DFT results

ScV5Ge5 (C2/m) by DFT-r2SCAN (remark: the magnetic order is undecided) => net spin moment 0.07 μB per atom
Ca5(PO4)3Cl (P6_3/m) by DFT-r2SCAN => energy above the hull (EAH) 0.0 meV/atom, cohesive energy 5.81 eV per atom, density 3.17 g cm⁻³; vs experimental value: density = 3.181 g/cm³ (chlorapatite, hexagonal, measured specific gravity)